DFT results

r2SCAN meta-GGA predicts that Zr4Ni (P-1) has a width of hyperbolic range of 0.00 eV and a mean interband ε2 from 800 to 2500 nm of 57.

r2SCAN+DMFT at 600 K with a fixed double counting predicts that Fe3 Mn1 Nb2 (P6<sub>3</sub>/mmc) has a magnetic ions' share of the states at the poorer edge of the gap by DMFT, taken as 0 if there is no gap or a wide band sets it of 0.00 %.

GGA-PBEsol predicts that Co4 Hf1 Pt1 (F-43m) has an energy of formation of -0.37 eV/atom.

r2SCAN meta-GGA predicts that a neutral Rb interstitial in RbNaHgF6 (P312) (27-atom cell) has a largest shift of a host atom of 0.328 Å.

HSE06 hybrid DFT gives the P2 Rb1 S7 V1(001) surface (C2) (outermost layer half a layer of Rb, subsurface S, from the bulk band edges) a surface ionization energy of 5.07 eV.

r2SCAN+rVV10 gives Bi1 S6 Sn3 (P2<sub>1</sub>/m) a field gradient Vzz (Bi) of 14.1 ×10²¹ V/m², a field gradient's asymmetry (Bi) of 0.27, a quadrupole coupling size (Bi) of 144 MHz and a highest NQR line (Bi) of 23.8 MHz.

r2SCAN meta-GGA predicts that Ge1 Pd1 Si1 Ti1 (Pmn2<sub>1</sub>) has a bulk modulus of 132 GPa.

r2SCAN+rVV10 gives amorphous Si83Al17 oxynitride with 56% N (remark: a learned potential made the glass) a density of 2.917 g/cm³, a Young's modulus of 190.621 GPa, a mean coordination of the cations of 4.025, a mean bond length of 1.723 Å and a formation energy of -1.862 eV/atom.

r2SCAN meta-GGA gives Sc2MoInC (P4/mmm) a states at the Fermi level of 0.47 per eV per atom.

HISS predicts that FeSi (P6/mmm) (remark: doubtful) has a lowest optical phonon at the zone centre (negative if imaginary) of 178.6 cm⁻¹.

HSE06 hybrid DFT gives the Fe1 O4 Ru1(001) surface (P2<sub>1</sub>/c) (outermost layer O, subsurface O and FeRu, from the bulk band edges) a surface electron affinity of 5.53 eV.

r2SCAN+U gives Mn3 Ni3 O16 Te2 (Cm) an effective density of valence states at 300 K of 2.6e+20 per cm³, a distance to the next valence band of its spin of 0.64 eV and a distance to the valence top of the other spin of 0.50 eV.

r2SCAN+rVV10 predicts that Ga2 Se2 Te1 (Cc) has a bulk modulus of 32 GPa.

r2SCAN + spin-orbit coupling predicts that holes in BaPtSi (P213) (remark: The undoped crystal's own electrons and holes change the coefficient by 10 μV/K or more up to 10²¹ per cm³ at 300 K, up to 10²¹ at 600 K and up to 10²¹ at 900 K, and the second set's often at heavier doping and lower temperature too. Those values hang on the overlap, and on giving electrons and holes the same relaxation time. HSE06 gives these bands no gap) has a Seebeck coefficient at 600 K (doping 1e+18 per cm³) of 10 μV/K, a Seebeck coefficient at 600 K (doping 1e+19 per cm³) of 10 μV/K, a Seebeck coefficient at 600 K (doping 1e+20 per cm³) of 10 μV/K and a Seebeck coefficient at 600 K (doping 1e+21 per cm³) of 12 μV/K.

r2SCAN+rVV10 gives Cl9 K2 O2 Pr4 (P2<sub>1</sub>/m) a net moment without 4f moments of 1 μB per formula unit and a magnetisation without 4f moments of 0.027 T.

HSE06 hybrid DFT gives a lithium atom occupying a gallium lattice site complexed with a magnesium atom occupying a gallium lattice site (LiGa–MgGa) in hexagonal gallium nitride (remark: the host may rearrange around Li_Ga–Mg_Ga(0)) a binding energy (positive if they attract) (Li_Ga(0) + Mg_Ga(0) → Li_Ga–Mg_Ga(0)) of 0.86 eV.

r2SCAN+rVV10 predicts that orthorhombic Ta<sub>5</sub>B<sub>6</sub>(010) on a rutile iridium oxide (110) substrate has a shortest distance across of 1.37 Å.

r2SCAN meta-GGA predicts that Mg1 N1 Ni3 (Pm-3m) has a mean Bader charge (Mg) of 1.59 e, a mean Bader charge (Ni) of -0.10 e and a mean Bader charge (N) of -1.27 e.

r2SCAN meta-GGA predicts that C15b ZrNi<sub>5</sub> has a density of 8.70 g/cm³, an energy above competing phases of 0 meV/atom, a cohesive energy of 5.13 eV/atom and a states at Fermi level of 0.68 per eV per atom.

rev-vdW-DF2 gives a neutral scandium-on-magnesium antisite (ScMg) in Mg1 Pt1 Sc1 (Pnma) (24-atom supercell, referenced to the pure elements) (remark: doubtful: it includes the strain energy of another functional's geometry) a defect formation energy of -0.17 eV.

HSE06 hybrid DFT predicts that Ho5Ir2O12 (C2/m) (remark: 4f levels left out) has a calculated least direct gap of 0.23 eV.

r2SCAN meta-GGA predicts that Ac2 Mg1 Nb1 O6 (P2<sub>1</sub>/c) has an energy above hull of 25 meV/atom, a cohesive energy of 6.55 eV/atom, a density of 8.26 g/cm³ and a formation energy with spin-orbit coupling of -3.322 eV/atom.

GGA-PBEsol predicts that F6 Pd1 Ru1 (R-3) (+0.5% (0001) biaxial strain) (remark: without LO-TO splitting) has a top optical phonon of 553 cm-1.

MACE-MPA-0 (machine-learned potential) gives Au1 Co1 Na2 O4 (Amm2) (remark: not the ground state) a volume of 14.8 Å³/atom.

MACE-MPA-0 (machine-learned potential) predicts that Ag1 W5 (Cmmm) (+1% (001) biaxial strain) has a lowest optical phonon at the zone centre (negative if imaginary) of 61.60 cm⁻¹.

SevenNet-l3i5 (machine-learned potential) predicts that Cu3O (P-31m) (at 12 GPa) (remark: doubtful: it relaxed to a cell whose proportions differ from the given one's by over 8%) has a lowest optical phonon at the zone centre (negative if imaginary) of 111.4 cm⁻¹.

r2SCAN meta-GGA gives Au3 La1 Zn2 (Cmcm) a field gradient Vzz (La) of 7.42 ×10²¹ V/m², a field gradient's asymmetry (La) of 0.60, a quadrupole coupling size (La) of 37.0 MHz, a highest NQR line (La) of 7.62 MHz, a field gradient Vzz (Zn) of -2.52 ×10²¹ V/m² and a field gradient's asymmetry (Zn) of 0.72.

a dielectric-dependent hybrid + spin-orbit coupling predicts that the BaSn<sub>0.5</sub>Ti<sub>0.5</sub>O<sub>3</sub>/barium stannate interface, pseudomorphic on BaSnO<sub>3</sub>(001) has a hole barrier from the first layer into the second of 0.345 eV, a calculated first layer's gap of 4.557 eV and a calculated second layer's gap of 3.031 eV.

r2SCAN meta-GGA predicts that As6 Co1 Ru1 (C2/m) has a resistivity times mean free path along worst axis of 56.9 ×10⁻¹⁶ Ω m².

r2SCAN50 predicts that MgCd4SeTe4 (R3m) has a volume of 32.8 Å³/atom.

EAM (force field) gives Co2 Ni1 Pt6 (Fmmm) a lowest optical phonon at the zone centre (negative if imaginary) of 84.84 cm⁻¹.

r2SCAN meta-GGA predicts that Ag13Ga2 (P-1) has a plasma frequency of 6.59 eV, a rms Fermi velocity of 10.5 ×10⁵ m/s, a resistivity times mean free path of 12.4 ×10⁻¹⁶ Ω m², a lowest plasma frequency of 6.33 eV, a highest plasma frequency of 6.93 eV and a resistivity times mean free path along best axis of 11.2 ×10⁻¹⁶ Ω m².